[DFT-r2SCAN] lambda-PrBO3 (remark: 4f levels left out): energy above hull = 0.0 meV/atom, density = 5.51 g/cm³